First-principles data

r²SCAN predicts that epsilon-Zn(OH)2 has a Pugh ratio (K/G) of 2.58, a longitudinal sound velocity v_L of 4.58 km s⁻¹, a shear wave velocity of 2.32 km s⁻¹, a mean acoustic wave velocity of 2.60 km s⁻¹, a Debye temperature (Θ_D) of 354 K and a minimum lattice thermal conductivity of 1.1 W/(m·K).

r²SCAN gives Mn2Ni5Si [Pbam] (remark: metallic, and in good metals electrons carry most of the heat) a Pugh ratio (K/G) of 2.24, a longitudinal sound velocity v_L of 6.18 km s⁻¹, a shear wave velocity of 3.27 km s⁻¹, a mean acoustic wave velocity of 3.66 km s⁻¹, a Debye temperature (Θ_D) of 485 K and a minimum lattice thermal conductivity of 1.4 W/(m·K).

r²SCAN gives Sc2NiAg [Fm-3m] (remark: metallic, and in good metals electrons carry most of the heat) a Pugh ratio (K/G) of 3.07, a longitudinal sound velocity v_L of 4.94 km s⁻¹, a shear wave velocity of 2.36 km s⁻¹, a mean acoustic wave velocity of 2.65 km s⁻¹, a Debye temperature (Θ_D) of 302 K and a minimum lattice thermal conductivity of 0.79 W/(m·K).

r2SCAN+rVV10 gives C6H16Ag2Br4N2 [P21/c] a Pugh ratio (K/G) of 2.46, a longitudinal sound velocity v_L of 2.92 km s⁻¹, a shear wave velocity of 1.50 km s⁻¹, a mean acoustic wave velocity of 1.68 km s⁻¹, a Debye temperature (Θ_D) of 221 K and a minimum lattice thermal conductivity of 0.64 W/(m·K).

r²SCAN gives Fe8Si2B3 [Pmmn] (remark: metallic, and in good metals electrons carry most of the heat) a Pugh ratio (K/G) of 1.79, a longitudinal sound velocity v_L of 7.23 km s⁻¹, a shear wave velocity of 4.09 km s⁻¹, a mean acoustic wave velocity of 4.55 km s⁻¹, a Debye temperature (Θ_D) of 631 K and a minimum lattice thermal conductivity of 1.9 W/(m·K).

r²SCAN predicts that Sr3WN4 [Pmn21] has a Pugh ratio (K/G) of 4.44, a longitudinal sound velocity v_L of 4.33 km s⁻¹, a shear wave velocity of 1.80 km s⁻¹, a mean acoustic wave velocity of 2.04 km s⁻¹, a Debye temperature (Θ_D) of 226 K and a minimum lattice thermal conductivity of 0.61 W/(m·K).

r2SCAN+U predicts that Be3Mn4Si3O12Se [P-43n] has a Pugh ratio (K/G) of 2.60, a longitudinal sound velocity v_L of 7.29 km s⁻¹, a shear wave velocity of 3.68 km s⁻¹, a mean acoustic wave velocity of 4.12 km s⁻¹, a Debye temperature (Θ_D) of 526 K and a minimum lattice thermal conductivity of 1.5 W/(m·K).

r2SCAN+rVV10 predicts that Y3Bi2P [P-3m1] (remark: metallic, and in good metals electrons carry most of the heat) has a Pugh ratio (K/G) of 1.65, a longitudinal sound velocity v_L of 4.22 km s⁻¹, a shear wave velocity of 2.44 km s⁻¹, a mean acoustic wave velocity of 2.71 km s⁻¹, a Debye temperature (Θ_D) of 266 K and a minimum lattice thermal conductivity of 0.55 W/(m·K).

r²SCAN predicts that YScRh4Ga2 [P4/mmm] (remark: metallic, and in good metals electrons carry most of the heat) has a Pugh ratio (K/G) of 2.36, a longitudinal sound velocity v_L of 5.33 km s⁻¹, a shear wave velocity of 2.77 km s⁻¹, a mean acoustic wave velocity of 3.10 km s⁻¹, a Debye temperature (Θ_D) of 369 K and a minimum lattice thermal conductivity of 0.97 W/(m·K).

r²SCAN predicts that ScCrMn [I212121] (remark: metallic, and in good metals electrons carry most of the heat) has a Pugh ratio (K/G) of 1.56, a longitudinal sound velocity v_L of 4.97 km s⁻¹, a shear wave velocity of 2.93 km s⁻¹, a mean acoustic wave velocity of 3.24 km s⁻¹, a Debye temperature (Θ_D) of 369 K and a minimum lattice thermal conductivity of 0.88 W/(m·K).

r²SCAN predicts that Mg6PdPt [R-3m] (remark: metallic, and in good metals electrons carry most of the heat) has a Pugh ratio (K/G) of 2.59, a longitudinal sound velocity v_L of 4.64 km s⁻¹, a shear wave velocity of 2.34 km s⁻¹, a mean acoustic wave velocity of 2.63 km s⁻¹, a Debye temperature (Θ_D) of 301 K and a minimum lattice thermal conductivity of 0.77 W/(m·K).

r²SCAN predicts that ZrCoZnIn [F-43m] has a Pugh ratio (K/G) of 2.30, a longitudinal sound velocity v_L of 4.64 km s⁻¹, a shear wave velocity of 2.43 km s⁻¹, a mean acoustic wave velocity of 2.72 km s⁻¹, a Debye temperature (Θ_D) of 318 K and a minimum lattice thermal conductivity of 0.82 W/(m·K).

r²SCAN predicts that Ca2MgPd2 [C2/c] (remark: metallic, and in good metals electrons carry most of the heat) has a Pugh ratio (K/G) of 2.38, a longitudinal sound velocity v_L of 4.34 km s⁻¹, a shear wave velocity of 2.25 km s⁻¹, a mean acoustic wave velocity of 2.52 km s⁻¹, a Debye temperature (Θ_D) of 265 K and a minimum lattice thermal conductivity of 0.61 W/(m·K).

r²SCAN gives YHfAl4 [F-43m] (remark: metallic, and in good metals electrons carry most of the heat) a Pugh ratio (K/G) of 1.22, a longitudinal sound velocity v_L of 6.25 km s⁻¹, a shear wave velocity of 3.91 km s⁻¹, a mean acoustic wave velocity of 4.31 km s⁻¹, a Debye temperature (Θ_D) of 485 K and a minimum lattice thermal conductivity of 1.1 W/(m·K).

r²SCAN gives SrNiN [Pnma] a Pugh ratio (K/G) of 2.02, a longitudinal sound velocity v_L of 4.95 km s⁻¹, a shear wave velocity of 2.70 km s⁻¹, a mean acoustic wave velocity of 3.01 km s⁻¹, a Debye temperature (Θ_D) of 347 K and a minimum lattice thermal conductivity of 0.86 W/(m·K).

r2SCAN+rVV10 predicts that C22H30N2O12 [P-1] has a Pugh ratio (K/G) of 2.29, a longitudinal sound velocity v_L of 4.56 km s⁻¹, a shear wave velocity of 2.39 km s⁻¹, a mean acoustic wave velocity of 2.67 km s⁻¹, a Debye temperature (Θ_D) of 393 K and a minimum lattice thermal conductivity of 1.3 W/(m·K).

r2SCAN+rVV10 gives PtIrS4 [C2/m] (remark: metallic, and in good metals electrons carry most of the heat) a Pugh ratio (K/G) of 1.67, a longitudinal sound velocity v_L of 4.06 km s⁻¹, a shear wave velocity of 2.34 km s⁻¹, a mean acoustic wave velocity of 2.60 km s⁻¹, a Debye temperature (Θ_D) of 299 K and a minimum lattice thermal conductivity of 0.72 W/(m·K).

r²SCAN predicts that FeGe2 [Fm-3m] (remark: metallic, and in good metals electrons carry most of the heat) has a Pugh ratio (K/G) of 3.15, a longitudinal sound velocity v_L of 4.11 km s⁻¹, a shear wave velocity of 1.94 km s⁻¹, a mean acoustic wave velocity of 2.19 km s⁻¹, a Debye temperature (Θ_D) of 258 K and a minimum lattice thermal conductivity of 0.70 W/(m·K).

r²SCAN predicts that Mg4Ag2Ga [R-3m] (remark: metallic, and in good metals electrons carry most of the heat) has a Pugh ratio (K/G) of 2.80, a longitudinal sound velocity v_L of 4.17 km s⁻¹, a shear wave velocity of 2.05 km s⁻¹, a mean acoustic wave velocity of 2.30 km s⁻¹, a Debye temperature (Θ_D) of 252 K and a minimum lattice thermal conductivity of 0.62 W/(m·K).

r2SCAN+U predicts that Nd2Co(SO4)2(TeO3)2 [P-1] has a Pugh ratio (K/G) of 2.09, a longitudinal sound velocity v_L of 3.93 km s⁻¹, a shear wave velocity of 2.13 km s⁻¹, a mean acoustic wave velocity of 2.37 km s⁻¹, a Debye temperature (Θ_D) of 290 K and a minimum lattice thermal conductivity of 0.77 W/(m·K).

r²SCAN predicts that AlGe [P-1] has a Pugh ratio (K/G) of 1.42, a longitudinal sound velocity v_L of 5.57 km s⁻¹, a shear wave velocity of 3.35 km s⁻¹, a mean acoustic wave velocity of 3.71 km s⁻¹, a Debye temperature (Θ_D) of 399 K and a minimum lattice thermal conductivity of 0.89 W/(m·K).

r2SCAN+U gives Ba3Sn2MoO9 [C2/m] a Pugh ratio (K/G) of 1.69, a longitudinal sound velocity v_L of 6.45 km s⁻¹, a shear wave velocity of 3.71 km s⁻¹, a mean acoustic wave velocity of 4.12 km s⁻¹, a Debye temperature (Θ_D) of 508 K and a minimum lattice thermal conductivity of 1.3 W/(m·K).

r²SCAN predicts that Pd3Au2Zn2 [C2/m] (remark: metallic, and in good metals electrons carry most of the heat) has a Pugh ratio (K/G) of 4.07, a longitudinal sound velocity v_L of 3.87 km s⁻¹, a shear wave velocity of 1.67 km s⁻¹, a mean acoustic wave velocity of 1.88 km s⁻¹, a Debye temperature (Θ_D) of 226 K and a minimum lattice thermal conductivity of 0.65 W/(m·K).

r²SCAN predicts that Li6ZnO4 [P42/nmc] has a Pugh ratio (K/G) of 1.44, a longitudinal sound velocity v_L of 7.90 km s⁻¹, a shear wave velocity of 4.74 km s⁻¹, a mean acoustic wave velocity of 5.25 km s⁻¹, a Debye temperature (Θ_D) of 756 K and a minimum lattice thermal conductivity of 2.3 W/(m·K).

r²SCAN predicts that Zr3AuAl3 [Cmcm] (remark: metallic, and in good metals electrons carry most of the heat) has a Pugh ratio (K/G) of 1.95, a longitudinal sound velocity v_L of 5.47 km s⁻¹, a shear wave velocity of 3.02 km s⁻¹, a mean acoustic wave velocity of 3.37 km s⁻¹, a Debye temperature (Θ_D) of 374 K and a minimum lattice thermal conductivity of 0.89 W/(m·K).

r2SCAN+rVV10 gives C16H22N10O10 [P-1] a Pugh ratio (K/G) of 2.20, a longitudinal sound velocity v_L of 3.73 km s⁻¹, a shear wave velocity of 1.99 km s⁻¹, a mean acoustic wave velocity of 2.22 km s⁻¹, a Debye temperature (Θ_D) of 320 K and a minimum lattice thermal conductivity of 1.0 W/(m·K).

r²SCAN gives MgTa4Ru5 [P4/mmm] (remark: metallic, and in good metals electrons carry most of the heat) a Pugh ratio (K/G) of 2.71, a longitudinal sound velocity v_L of 4.86 km s⁻¹, a shear wave velocity of 2.42 km s⁻¹, a mean acoustic wave velocity of 2.71 km s⁻¹, a Debye temperature (Θ_D) of 323 K and a minimum lattice thermal conductivity of 0.86 W/(m·K).

r²SCAN gives LaMgIrZn2 [Imm2] (remark: metallic, and in good metals electrons carry most of the heat) a Pugh ratio (K/G) of 2.38, a longitudinal sound velocity v_L of 3.82 km s⁻¹, a shear wave velocity of 1.98 km s⁻¹, a mean acoustic wave velocity of 2.22 km s⁻¹, a Debye temperature (Θ_D) of 243 K and a minimum lattice thermal conductivity of 0.58 W/(m·K).

r²SCAN predicts that KTlRuF6 [I-4m2] has a Pugh ratio (K/G) of 2.86, a longitudinal sound velocity v_L of 2.53 km s⁻¹, a shear wave velocity of 1.24 km s⁻¹, a mean acoustic wave velocity of 1.39 km s⁻¹, a Debye temperature (Θ_D) of 162 K and a minimum lattice thermal conductivity of 0.43 W/(m·K).

r2SCAN+U gives Sr5Fe5O14 [Pmmm] (remark: metallic, and in good metals electrons carry most of the heat) a Pugh ratio (K/G) of 1.75, a longitudinal sound velocity v_L of 7.01 km s⁻¹, a shear wave velocity of 3.99 km s⁻¹, a mean acoustic wave velocity of 4.44 km s⁻¹, a Debye temperature (Θ_D) of 577 K and a minimum lattice thermal conductivity of 1.6 W/(m·K).

r²SCAN gives La2PdSi3 [Fmmm] (remark: metallic, and in good metals electrons carry most of the heat) a Pugh ratio (K/G) of 1.62, a longitudinal sound velocity v_L of 5.45 km s⁻¹, a shear wave velocity of 3.17 km s⁻¹, a mean acoustic wave velocity of 3.52 km s⁻¹, a Debye temperature (Θ_D) of 374 K and a minimum lattice thermal conductivity of 0.83 W/(m·K).

r²SCAN predicts that SrPdCuAl [R3m] (remark: metallic, and in good metals electrons carry most of the heat) has a Pugh ratio (K/G) of 2.33, a longitudinal sound velocity v_L of 4.22 km s⁻¹, a shear wave velocity of 2.21 km s⁻¹, a mean acoustic wave velocity of 2.47 km s⁻¹, a Debye temperature (Θ_D) of 263 K and a minimum lattice thermal conductivity of 0.61 W/(m·K).